First-principles data

Ca₂IrSi₂ [P4/mbm]
functional: r²SCAN
volume-normalized absorption cross section of a small nanosphere in water (400–700 nm): 14 μm²/μm³
volume-normalized absorption cross section of a small nanosphere in water (700–1350 nm): 5.8 μm²/μm³

Nb₄Fe₃Si₅ [Amm2]
functional: r²SCAN
NN Fe–Si separation: 2.35 Å
first-neighbor distance r(Fe–Fe): 2.40 Å
first-neighbor distance r(Nb–Nb): 2.77 Å
NN Nb–Si separation: 2.77 Å

Y3PdAl5 [P-62m]
functional: r²SCAN
B0: 89 GPa

alpha-alumina, complex formed by a Si-for-Al substitution and a Mg-for-Al substitution
functional: HSE06
binding energy for Fermi energy at the valence band edge (positive means attraction): -0.07 eV
binding energy for Fermi energy at mid-gap (positive means attraction): 0.55 eV
binding energy for neutral defects (positive means attraction): 7.52 eV

NbMnAs [P-62m]
functional: LDA
remark: not the ground state; doubtful: it relaxed to a cell whose proportions differ from the given one's by over 8%
B0: 240 GPa

Li₂Se(110) (Fm-3m) on top of ScNiSb(110) (F-43m), lattice match 2
functional: r²SCAN+rVV10
separation work: 0.856 J m-2
shortest nearest-neighbor distance across the interface: 2.54 Å
interface dipole (ID): -0.781 eV

Ba₂AuP [Fm-3m]
functional: r²SCAN+rVV10 shifted to the HSE06 gap
direct absorption coefficient at 589 nm: 46 per μm
photovoltaic efficiency limit of a 0.5 μm film from direct optical transitions: 24.1 %

Sc₂S₃(001) (Fddd)/MgSc₂S₄(110) (Fd-3m) junction
functional: r²SCAN+rVV10 with HSE06 band edges
band offset VBM(Sc₂S₃) − VBM(MgSc₂S₄): 0.745 eV
band offset CBM(Sc₂S₃) − CBM(MgSc₂S₄): 0.0684 eV

SrUCl₆ [R-3]
functional: r²SCAN+U
U local moment: 1.89 μ_B

Na₆MnO₄ [P6₃mc]
functional: r²SCAN+U
Weiss constant θ: -2.1 K

Ba₂GaTe [Cmcm]
functional: r²SCAN+rVV10
mean Bader effective charge QB of Ba: 1.28 e
mean Bader effective charge QB of Ga: -1.15 e
mean Bader effective charge QB of Te: -1.42 e

TiAu₄ [Immm]
functional: r²SCAN
formation enthalpy: -0.28 eV/atom

(110) BiCr₂O₅ surface [P2₁/c]
functional: r²SCAN
specific surface energy: 1.10 J m-2

Na₂Ga₂TeSe₃ [C2]
functional: r²SCAN+rVV10
energy above the convex hull: 16 meV atom⁻¹
E_coh per atom: 3.28 eV/atom
D_calc: 4.17 g cm⁻³
formation energy with SOC: -0.913 eV/atom

Ca₄Ni [Pm-3m]
functional: PET-OMat-S (machine-learned potential)
volume: 34.3 Å³ per atom

Ti2CoRh [P4/mmm]
functional: r²SCAN
avg. Im ε_inter for λ from 800 to 2500 nm: 38

enargite-type copper thiophosphate, native Cu interstitial
functional: HSE06
charge-state transition level (+/-) referenced to the VBM: 1.58 eV
charge-state transition level (+/-) under the CBM: 0.66 eV

AcHI₂ [R3m]
functional: r²SCAN+rVV10
occupied I 5p band centre relative to the VBM: -1.16 eV

WPt2Ag [P4/mmm]
functional: r²SCAN
interband contribution to ε2 at 0.5 eV: 70
interband contribution to ε2 at 0.75 eV: 62
interband contribution to ε2 at 1 eV: 47
interband contribution to ε2 at 1.25 eV: 41
interband contribution to ε2 at 1.5 eV: 29
interband contribution to ε2 at 2 eV: 23

FeZn₁₃/InGaP₂(001) Schottky contact
functional: r²SCAN with HSE06 band edges
remark: this method failed its lab check
n-SBH: 0.69 eV
p-SBH: 1.05 eV

NH₄CuPO₄·H₂O [P2₁/c]
functional: r²SCAN+rVV10
theoretical Eg: 1.84 eV

Mo2Pd4Pt3 [P-1]
functional: r²SCAN
volume-normalized absorption cross section of a small nanosphere in water (400–700 nm): 7.9 μm²/μm³
volume-normalized absorption cross section of a small nanosphere in water (700–1350 nm): 2.5 μm²/μm³

Y₃Ni₂Ir₇ [R-3m], 193Ir nuclear gamma resonance (NGR) spectrum
functional: r²SCAN
⟨δ⟩ relative to Ir metal: 1.19 mm/s

YScZn [P4/nmm]
functional: PBEsol
remark: the magnetic order is undecided
largest atomic magnetic moment: 0.24 μ_B
saturation magnetisation μ_0M_s: 0.09 T
abs((N_↑ − N_↓)/(N_↑ + N_↓)) at EF: 5 %
ferromagnetic stabilization energy relative to the lowest competing magnetic order: 1 meV per magnetic atom

GaAl4P5 [Imm2], interstitial Al
functional: r²SCAN with HSE06 band edges
remark: further charges may be stable
0–0 transition energy for hole capture starting from charge state +2: 1.26 eV
Franck-Condon shift dFC for capture of a hole by a center of charge +2: 0.17 eV
average phonon energy ⟨ħω⟩ for hole trapping at a defect of charge +2: 48 meV
lower limit of the Huang-Rhys parameter for hole capture at q = +2: 3.5
classical barrier for nonradiative hole capture in charge state +2: 1.75 eV
Eem (radiative h⁺ capture, initial charge +2): 1.09 eV

SrAgGa₄ [Cmcm]
functional: r²SCAN
formation enthalpy: -0.25 eV/atom

PdAu3Bi4 [Pmm2]
functional: r²SCAN
mean Pd Bader volume: 19.8 Å^3
mean Au Bader volume: 23.2 Å^3
mean Bi Bader volume: 24.9 Å^3

C14H11ErN2O11 [P-1]
functional: r²SCAN+rVV10
remark: 4f levels left out
energy above the convex hull: 158 meV atom⁻¹
D_calc: 2.45 g cm⁻³

CsRbP3 [Fmmm]
functional: r²SCAN+rVV10
energy above the convex hull: 2 meV atom⁻¹
E_coh per atom: 3.04 eV/atom
D_calc: 3.11 g cm⁻³

Nd₂O₂Se(01-11) (P-3m1)/CsH(100) (Fm-3m) junction
functional: r²SCAN+rVV10 with HSE06 band edges
remark: 4f levels left out
band offset VBM(Nd₂O₂Se) − VBM(CsH): 0.09 eV
band offset CBM(Nd₂O₂Se) − CBM(CsH): -0.15 eV

RbSmSe₂ [R-3m]
functional: r²SCAN+rVV10
cv at 298 K: 0.247 kJ/(kg K)

arsenic telluride (As₂Te₃) [C2/m]
functional: PBEsol+D3(BJ)
remark: doubtful: the gap is so narrow that the bands may be crossed or inverted
theoretical Eg: 0.07 eV
observed: As2Te3 (monoclinic, C2/m): band gap 1.0 eV (0 K)